First-principles data

At the r2SCAN with spin–orbit coupling level, orthorhombic Cu3Ba2P4 [Ibam, No. 72] (remark: The undoped crystal's own electrons and holes change the coefficient by 10 μV/K or more up to 10²¹ per cm³ at 300 K, up to 10²¹ at 600 K and up to 10²¹ at 900 K, and the second set's often at heavier doping and lower temperature too. Those values, of which some even have their sign reversed, hang on the overlap, and on giving electrons and holes the same relaxation time. r2SCAN can close a real gap. HSE06 gives these bands no gap) shows an intrinsic charge-carrier density (n_i, 300 K) of 1.5e+21 per cm³, an intrinsic charge-carrier density (n_i, 600 K) of 1.6e+21 per cm³ and an intrinsic charge-carrier density (n_i, 900 K) of 1.6e+21 per cm³.

At the r2SCAN+rVV10 level, CuHgSBr [Pmma] shows an electron effective mass along the a axis of 0.24 m0, an electron effective mass along c of 0.32 m0 and an electron mass parallel to the b-axis of 0.47 m0.

At the r2SCAN level, monoclinic YPb2SbO6 [P2/c, No. 13] shows a ΔE_f of -2.06 eV atom⁻¹.

According to r2SCAN+rVV10, monoclinic C6H4ClN3O5 [P21/c, No. 14] has a first-neighbor distance r(C–H) of 1.08 angstrom, a first-neighbor distance r(O–N) of 1.22 angstrom, a first-neighbor distance r(C–N) of 1.30 angstrom, a first-neighbor distance r(C–O) of 1.32 angstrom, a nearest-neighbour C–C distance of 1.38 angstrom and a first-neighbor distance r(C–Cl) of 1.72 angstrom.

At the HSE06 level, orthorhombic Mo2NdRbO8 [Pbcn, No. 60] (remark: 4f levels left out) shows a calculated E_g (direct) of 5.13 eV.

At the PBEsol level, hexagonal AuAlB4 [P6/mmm, No. 191] shows a ΔE_f of 0.24 eV atom⁻¹.

According to r2SCAN, AuIn [Cmcm] has a C44 of 37.4 GPa, a C55 of 37.1 GPa and a C66 of 5.2 GPa.

According to r2SCAN with HSE06 band edges, interstitial F in LiAsF6 [R-3] (in the growth that favours it most) has a formation energy with the Fermi level at midgap of 2.48 eV.

According to r2SCAN, cubic InCuNiNb [F-43m, No. 216] has an absorption cross section per particle volume (C_abs/V) for a small sphere immersed in water, 400 to 700 nm of 11 μm²/μm³ and an absorption cross section per particle volume (C_abs/V) for a small sphere immersed in water, 700 to 1350 nm of 5.3 μm²/μm³.

At the SevenNet-l3i5 (machine-learned potential) level, tetragonal NiPdGe2 [P4mm, No. 99] shows a mean atomic volume of 14.8 Å^3/atom.

At the HSE06 level, the Al-P pair (Al_Zn–P_Te) in cubic zinc telluride [F-43m, No. 216] shows an E_bind (Fermi level at the valence band maximum, positive means attraction) of 0.61 eV, an E_bind (Fermi level in the middle of the gap, positive means attraction) of 0.61 eV, an E_bind (Fermi level at the conduction band minimum, positive means attraction) of 0.61 eV and an E_bind (neutral defects, positive means attraction) of 2.85 eV.

According to r2SCAN+rVV10, triclinic C12H18Cl4N2 [P-1, No. 2] has a density of states effective mass for electrons of 7.9 m0, a N_c at room temperature of 5.5e+20 per cm³, an energy separation between the two lowest conduction bands of 0.00 eV, an effective mass of a hole (m*_h) of 5.8 m0, a DOS effective mass m*_DOS (holes) of 7.4 m0 and a N_V (300 K) of 5.1e+20 per cm³.

According to r2SCAN+rVV10, monoclinic Pu2MgRb2S6 [C2/m, No. 12] has a DOS-weighted average of E − E_VBM over occupied S 3p states of -1.92 eV.

According to r2SCAN, monoclinic V3LaBa2O11 [P21/c, No. 14] has a VB1–VB2 splitting of 0.00 eV.

According to r2SCAN, Ca2Ni3Zn [P63/mmc] has an optical dielectric constant (real part, 633 nm) of -6.6 and an Im(ε) at 633 nm of 18.

At the r2SCAN+rVV10 level, monoclinic K2Ge2Se5 [P21/m, No. 11] shows a VB1–VB2 splitting of 0.00 eV.

According to r2SCAN+rVV10, cubic Cr2AgTe4(100) [Fd-3m, No. 227] (top layer half a layer of Ag, then 2 Te) has a work function φ of 5.10 eV.

At the r2SCAN level, tetragonal Pt2Ni9Co [P4/mmm, No. 123] shows a Co 3d PDOS per atom integrated over occupied states of 7.7, a normalized first moment of the occupied Co 3d projected density of states about E_F of -3.20 eV, a Ni 3d PDOS per atom integrated over occupied states of 8.8, a normalized first moment of the occupied Ni 3d projected density of states about E_F of -2.31 eV, a Pt 5d PDOS per atom integrated over occupied states of 9.1 and a normalized first moment of the occupied Pt 5d projected density of states about E_F of -3.99 eV.

According to r2SCAN, monoclinic Ga3Ni2Sr3 [C2/m, No. 12] has a Ni 3d PDOS per atom integrated over occupied states of 9.0, a normalized first moment of the occupied Ni 3d projected density of states about E_F of -1.78 eV, a Ga 4s PDOS per atom integrated over occupied states of 1.6, a normalized first moment of the occupied Ga 4s projected density of states about E_F of -6.03 eV, a Ga 4p PDOS per atom integrated over occupied states of 2.7 and a normalized first moment of the occupied Ga 4p projected density of states about E_F of -1.69 eV.

According to r2SCAN, BaPd4Ga6 [P-6m2] has a bare intraband plasma frequency ħω_p of 5.01 eV, a minimum principal-axis bare plasma energy ħω_p,min of 4.00 eV, a lowest-energy plasmon of 12.66 eV, a localised surface plasmon Q factor (−ε_1/ε_2) for 633 nm light of 0.88, a solar absorptance α_s (opaque) of 30 % and a T_lum (film thickness 10 nm) of 30 %.

At the r2SCAN+U+rVV10 shifted to the HSE06 gap level, tetragonal Sn2MnCl6 [P42/mnm, No. 136] shows a photon energy at which the direct absorption coefficient reaches 1 μm⁻¹ of 3.79 eV, a calculated E_onset − E_g of 0.32 eV, a photon energy at which the direct absorption coefficient reaches 10 μm⁻¹ of 3.93 eV, a direct optical absorption coefficient α at λ = 589 nm of 0.00 per μm and an ideal solar cell efficiency for a 0.5 μm thick absorber with direct absorption only of 0.4 %.

According to r2SCAN, orthorhombic PtRh4B2 [Ima2, No. 46] has an absorption cross section per particle volume (C_abs/V) for a small sphere immersed in water, 400 to 700 nm of 16 μm²/μm³ and an absorption cross section per particle volume (C_abs/V) for a small sphere immersed in water, 700 to 1350 nm of 3.4 μm²/μm³.

According to r2SCAN, monoclinic MnTlCs6O6(111) [P21/m, No. 11] has a VBM depth below vacuum of 2.12 eV.

According to r2SCAN+rVV10 shifted to the HSE06 gap, orthorhombic PdTl2Br2Cl2 [Cmmm, No. 65] has a refractive index along the a axis at 589 nm of 2.27, an index of refraction for b-polarized light (589 nm) of 2.25 and a refractive index along the c axis at 589 nm of 2.04.

At the HSE06 with spin–orbit coupling level, n-type conduction in orthorhombic CuYSrTeS2 [Cmcm, No. 63] shows a S at carrier concentration 1e+18 cm⁻³ and T = 300 K of -465 μV/K, a S at carrier concentration 1e+19 cm⁻³ and T = 300 K of -270 μV/K, a S at carrier concentration 1e+20 cm⁻³ and T = 300 K of -101 μV/K and a S at carrier concentration 1e+21 cm⁻³ and T = 300 K of -24 μV/K.

According to r2SCAN+U, tetragonal manganese gallate [I-4, No. 82] (at a temperature of 600 K) has a lattice thermal conductivity κ_L of 6.6 W/mK, a lattice thermal conductivity without isotope scattering of 6.6 W/mK, a κ_ph with boundary scattering for 100 nm grains of 4.6 W/mK, a lattice component of thermal diffusivity of 2.4 mm²/s, a heat capacity at constant volume (C_v) of 2.81 MJ/(m³ K) and a mode-heat-capacity-weighted average anharmonic linewidth as a percentage of frequency of 2.4.

According to r2SCAN, tetragonal CmZnAl3 [I4mm, No. 107] has a V_zz(Zn) of -0.07 ×10²¹ V/m², a quadrupole asymmetry parameter for zinc of 0.00, a Zn quadrupolar coupling constant C_Q (absolute value) of 0.212 MHz and a highest ν_NQR(Zn) of 0.064 MHz.

According to r2SCAN+rVV10, Ba6Pt2P [C2/m] (remark: metallic, and in good metals electrons carry most of the heat) has a ratio of bulk to shear moduli (K/G) of 2.45, a longitudinal speed of sound of 2.17 km/s, a v_t of 1.12 km/s, an average acoustic velocity of 1.25 km/s, a Debye temperature θ_D of 104 K and a minimum lattice thermal conductivity of 0.19 W/mK.

At the r2SCAN+rVV10 with HSE06 band edges level, a Hg-on-Zn antisite (Hg_Zn) in orthorhombic Zn3HgSe4 [Pmn21, No. 31] (4b site (0.25, 0.34, 0.49), under growth conditions most favorable to the defect) shows a formation energy with the Fermi level at midgap of 0.16 eV.

According to HSE06, rhombohedral TaGaBa2O6 [R-3m, No. 166] has a calculated band gap of 5.33 eV.

At the r2SCAN+rVV10 shifted to the HSE06 gap level, K2PrErS4 [P2/m] shows a long-wavelength refractive index of 2.17, a high-frequency relative permittivity of 4.70, a refractive index n (λ = 589 nm) of 2.27, a Δn (long-wavelength limit) of 0.117, a birefringence at 589 nm of 0.149 and an Abbe number of 14.

According to PBEsol, a neutral Mg-on-Ag antisite (Mg_Ag) (next to 6 Ag and 6 Ga) in monoclinic Ga6Ag5Mg [C2/m, No. 12] (simulation box of 36 atoms) has an electronic density of states near the Fermi level (within about 0.4 eV) of 0.335 states/eV per atom.